DFT results

We ran r²SCAN+U+rVV10 on monoclinic K3TiCl6 [P21/c, no. 14] and found that its conventional cell volume is 1066 Å³, its number of atoms in the cell is 40 and its volume per atom is 26.64 Å³.

We ran r²SCAN+rVV10 on orthorhombic Sr11P10 [Immm, no. 71] and found that its conventional cell volume is 2213 Å³, its number of formula units Z is 4 and its volume per atom is 26.35 Å³.